DFT results

## CdFeCl4 [I-4, no. 82]
r²SCAN+U+rVV10 results
hole mass (in the ab plane): 8.9 m_e
hole mass (along c): 33 m_e

## Ba2LaF7 [P21/c, no. 14]
r2SCAN results
hole mass (at 7° from the normal to the ab plane): 3.6 m_e
hole mass (along b): 4.8 m_e
hole mass (at 7° from a): 8.7 m_e

## BaSr2CaSb2O [I4mm, no. 107]
r²SCAN+rVV10 results
hole mass (in the ab plane): 0.27 m_e
hole mass (along c): 12 m_e

## La2Co2O7 [I-4, no. 82]
r²SCAN+U results
hole mass (in the ab plane): 6.2 m_e
hole mass (along c): 5.5 m_e

## (NH4)2CuBr4·2H2O [P42/mnm, no. 136]
r²SCAN+rVV10 results
hole mass (in the ab plane): 1.4 m_e
hole mass (along c): 2.5 m_e

## Bi2Ge2Se5 [P-3m1, no. 164]
r²SCAN+rVV10 results
hole mass (in the ab plane): 0.30 m_e
hole mass (along c): 0.33 m_e

## RbLi2BiI6 [R-3]
r²SCAN+rVV10 results
hole mass (in the ab plane): 1.6 m_e
hole mass (along c): 40 m_e

## Ge2IF3 [C2221, no. 20]
r²SCAN+rVV10 results
hole mass (along c): 0.95 m_e
hole mass (along a): 1.1 m_e
hole mass (along b): 3.5 m_e